* RhBa6F (C2/m): r²SCAN+rVV10 net magnetization 0.028 T, spin polarization of the density of states at the Fermi level -1 %
* VO(101) slab (Pmmn), VO-terminated, with VO beneath: r²SCAN+U energy separation of unfilled surface states below the conduction-band bottom 1.45 eV, half the trace of the surface stress tensor (tensile positive) 2.3 N/m
* BiSe2 (C2/m): r²SCAN+rVV10 shear modulus μ 16 GPa, elastic modulus (E) 40 GPa
* I-42d CuGaTe2 (110)/P-3m1 CaMg2Sb2 (10-11) stack: r²SCAN+rVV10 with HSE06 band edges ΔEv (CuGaTe2 relative to CaMg2Sb2) -0.124 eV, ΔEc (CuGaTe2 relative to CaMg2Sb2) -0.0989 eV
* C49 HfSi2 (Cmcm), +1.5% biaxial strain in the (010) plane, other dimensions held: LDA (VWN) electronic density of states near the Fermi level (within about 0.2 eV) 0.274 states/eV per atom
* Au4MgCa (P6/mmm): r²SCAN daylight transmittance of a 10 nm film 41 %, hyperbolic window width 0.00 eV, absorptive part ε2 of the interband dielectric function averaged from 800 to 2500 nm 10
* 6H-ZnSe(10-10) slab, ZnSe-terminated, with ZnSe beneath: r²SCAN γ_surf 0.72 J/m²; vs experimental value: ZnSe (F-43m): surface energy = 0.6 J/m² ((110) face, fracture energy, fracture experiments)
* TiRuAl6 (P4/mmm): HSE06 minimum optical phonon frequency ω_min at the Γ point (imaginary modes negative) 119.0 cm^-1
* FeB-type HfSi (Pnma): r²SCAN plasma frequency 2.93 eV, root mean square (RMS) electron velocity on the Fermi surface 5.47 ×10⁵ m/s, ρ·λ 32.4 ×10⁻¹⁶ Ω m², minimum plasma energy ħω_p 2.84 eV, ħω_p (max) 3.04 eV, product of bulk resistivity and mean free path (ρ0λ) along the optimal axis 29.6 ×10⁻¹⁶ Ω m²
* Ge6SiC (P3m1), +0.75% biaxial strain in the (0001) plane: HISS atomic volume 19.6 Å3/atom
* Sc5La3O12 (Ia-3d), absolute temperature 300 K: r²SCAN cutoff frequency for 50% of the phonon heat transport in 100 nm grains 50 cm^-1, cutoff frequency for 90% of the phonon heat transport in 100 nm grains 207 cm^-1
* PtNi2F8 (C2/m): r²SCAN+U E_above_hull 67 meV per atom, crystal density 5.95 g/cm3, DFT+SOC formation energy -1.926 eV atom⁻¹